Calculated properties

Within r2SCAN+rVV10, trigonal SrMg<sub>2</sub>N<sub>2</sub>(10-11)/rhombohedral Al<sub>2</sub>O<sub>3</sub>(01-12), coincidence cell 2 is found to have a work of separation of 1.40 J/m², a shortest distance across of 1.92 Å and an interface dipole of -1.59 eV.